DFT results

r2SCAN predicts that cubic Ba2ZrSnO6 (space group Fm-3m) (at 4 GPa) has a lowest optical phonon at the zone centre (negative if imaginary) of 72.19 cm⁻¹, a mean lattice thermal conductivity at 300 K of 9.463 W/(m K) and a mean lattice thermal conductivity at 300 K with a single isotope of each element of 9.606 W/(m K).
HSE06 gives the H-vacancy pair (H_i–V_Ge) in zinc-blende SiGe (an ordered alloy) (remark: v_Ge–H_i(-1) can rearrange into a lower defect; another spin is within 0.1 eV) a net spin moment (charge -1) of 0 μB.
MS-B86bl gives hexagonal YInCO (space group P6_3mc) a volume of 15.9 Å³/atom.
PBEsol predicts that rhombohedral Pb4SnSe2Te3 (space group R3m) (-4.5% biaxial strain in the (0001) plane) has a lowest optical phonon at the zone centre (negative if imaginary) of 34.39 cm⁻¹.
r2SCAN+rVV10 gives ScIn3Se6 (space group I41/amd) a net moment of 0.00 μB/atom.
r2SCAN predicts that Cr5Ge (space group Cmmm) has an energy of formation of 0.19 eV/atom.
r2SCAN + SOC predicts that monoclinic Bi2MgPtO6 (space group P2_1/c) has a undoped conductivity over relaxation time (900 K) of 0.00037 ×10¹⁸ per Ω m s.
optB86b-vdW predicts that AuCd-type MoPt has an energy of formation of -0.34 eV/atom.
r2SCAN with HSE06 band edges predicts that Ho on Ag's site in AgGaSiS4 (space group I-4) has a zero phonon line (hole capture at charge 0) of 1.91 eV, a relaxation energy (hole capture at charge 0) of 0.98 eV, a mean phonon energy (hole capture at charge 0) of 25 meV, a classical barrier to nonradiative capture (hole capture at charge 0) of 0.22 eV, an emission peak if radiative (hole capture at charge 0) of 0.93 eV and an emission width at 300 K (hole capture at charge 0) of 0.55 eV.
r2SCAN predicts that tetragonal FeNiPt2 (space group I4/mmm) has a density of 15.5 g/cm³. Measurements on FeNiPt2 (ferronickelplatinum, P4/mmm) find a density of 15.39 g/cm³.
r2SCAN predicts that tetragonal V5Re4 (space group I4/mmm) has a mean Bader charge (V) of 0.74 e and a mean Bader charge (Re) of -0.92 e.
r2SCAN+U predicts that gillespite II (BaFeSi4O10) has a mean Bader basin volume (Ba) of 24.7 Å³, a mean Bader basin volume (Fe) of 15.0 Å³, a mean Bader basin volume (Si) of 2.7 Å³ and a mean Bader basin volume (O) of 17.4 Å³.
r2SCAN gives tetragonal Ni2W(CN)8 (space group I4/mcm) (at 300 K) a median speed (heat carriers) of 3.0 km/s.
r2SCAN+U gives monoclinic KBaMnFeVO5(PO4) (space group C2/m) a largest atomic moment of 4.11 μB, a magnetisation of 0.00 T and a lead of parallel spins over the best other order of -45 meV per magnetic atom.
r2SCAN+U predicts that orthorhombic K2BaCu(NO2)6 (space group Fmmm) has an energy above hull of 156 meV/atom and a density of 2.90 g/cm³. Experiment gives K2BaCu(NO2)6 (Fmmm) a density of 2.871 g/cm³ (orthorhombic, single crystal, measured density).
Boltzmann equation in r2SCAN+rVV10 predicts that Te8Se (space group C2) (temperature: 300) has a mean lattice thermal conductivity at 300 K by the Boltzmann equation in r2SCAN of 1.19 W/(m K), a lattice thermal conductivity in its worst direction at 300 K by the Boltzmann equation in r2SCAN of 0.91 W/(m K), a ratio of the best direction's lattice thermal conductivity to the worst's at 300 K by the Boltzmann equation in r2SCAN of 1.90, a mean width of the phonons, as a share of their frequency, at 300 K by the Boltzmann equation in r2SCAN of 2.33 % and a share of the lattice thermal conductivity that is tunnelling between modes at 300 K by the Boltzmann equation in r2SCAN of 8.34 %.
r2SCAN gives Na2Ta2SeS3 (space group P3m1) a field gradient Vzz (Se) of 0.66 ×10²¹ V/m² and a field gradient's asymmetry (Se) of 0.00.
r2SCAN+rVV10 gives orthorhombic La3BiO4Br4 (space group Pmm2) a hole mass (along a) of 1.9 m_e, a hole mass (along b) of 3.6 m_e and a hole mass (along c) of 8.7 m_e.
r2SCAN gives monoclinic GdP5 (space group P2_1/m) a vibrational free energy (50 K) of 49 meV/atom, a vibrational free energy (100 K) of 47 meV/atom, a vibrational free energy (200 K) of 34 meV/atom, a vibrational free energy (298 K) of 12 meV/atom, a vibrational free energy (600 K) of -94 meV/atom and a vibrational free energy (1000 K) of -292 meV/atom.
r2SCAN+rVV10 gives the DyH2(111)/AgGaTe2(101) interface a shortest distance across of 2.73 Å and an interface dipole of -1.37 eV.
r2SCAN predicts that 121Sb Mössbauer spectroscopy of orthorhombic Sc3Sb (space group Pmmn) has an isomer shift against InSb (Sb) of 2.12 mm/s, a quadrupole coupling (Sb) of -2.60 mm/s, a field gradient Vzz (Sb) of 5.92 ×10²¹ V/m² and a field gradient's asymmetry (Sb) of 0.42.
PBEsol gives rhombohedral Y2Sc2InN5 (space group R3m) an energy of formation of -1.49 eV/atom.
MACE-MPA-0 (machine-learned potential) gives rhombohedral RbCd4P2As (space group R-3m) (+1.5% biaxial strain in the (0001) plane, other dimensions held) a lowest optical phonon at the zone centre (negative if imaginary) of 35.92 cm⁻¹.
r2SCAN+rVV10 gives I4/mmm Ba4As2O(001) on R-3m Bi2GeTe4(0001) a work of separation of 0.508 J/m², a shortest distance across of 3.56 Å and an interface dipole of -1.35 eV.
r2SCAN predicts that the (010) surface of RhGeS (space group P21/c) has a surface energy of 1.21 J/m2.
r2SCAN+rVV10 gives tetragonal Hf6AlP2 (space group I4/mcm) a density of 11.74 g/cm³, a cohesive energy of 6.55 eV/atom and a states at Fermi level of 0.198 per eV per atom.
LDA predicts that MnPtTe (space group R3m) (remark: doubtful: it includes the strain energy of another functional's geometry) has an energy of formation of 0.06 eV/atom.
HSE06 gives the vacancy-vacancy pair (V_O–V_O) in bromellite (BeO) (remark: v_O–v_O(+4) may not be converged; shallow levels aren't counted) a highest stable charge of 4 e.
r2SCAN+rVV10 predicts that tetragonal CuInGeSe4 (space group I-4) (at 600 K) has a cubic forces at classical thermal displacements percent of harmonic of 28, a four phonon percent of heat carrying phonons scattering of 22 and a tunnelling percent of conductivity of 5.
r2SCAN gives rhombohedral Mo2O3 (space group R-3c) (+0.5% uniaxial strain along [11-20]) a lowest optical phonon at the zone centre (negative if imaginary) of 236.6 cm⁻¹.
r2SCAN+rVV10 shifted to the HSE06 gap predicts that monoclinic La2SnBr8 (space group C2/m) has a refractive index at 589 nm (at 38° from c) of 2.09, a refractive index at 589 nm (along b) of 2.25 and a refractive index at 589 nm (at 39° from a) of 2.28.
r2SCAN gives cubic EuPt4In (space group F-43m) a states at Fermi level with spin-orbit coupling of 0.85 per eV per atom.